MACE-MPA-0 (machine-learned potential) run on Zr3N (No. 182) finished: unit cell volume = 145.9 Å³, number of formula units Z = 2, volume per atom = 18.23 Å³
r²SCAN run on DyAlWO6 (No. 33) finished: unit cell volume (Z = 4) = 394.9 Å³
PBE run on YSc6InN8 (No. 12) finished: unit cell volume (Z = 2) = 389.0 Å³, volume per atom = 12.16 Å³
r2SCAN+D4 run on AuS2Cl (No. 20) finished: unit cell volume (16 atoms) = 394.2 Å³
LDA run on rock-salt zirconium nitride (No. 225) finished: unit cell volume (8 atoms) = 92.69 Å³, volume per atom = 11.59 Å³
optB86b-vdW run on HfZr3O8 (No. 65) finished: unit cell volume = 262.6 Å³, number of formula units Z = 2
PET-MAD-S 1.6 (machine-learned potential) run on HfTi7Mo6 (Pm) finished: unit cell volume = 229.8 Å³, number of formula units Z = 1, volume per atom = 16.41 Å³
r²SCAN run on SrPb5Te6 (No. 12) finished: unit cell volume (24 atoms) = 851.5 Å³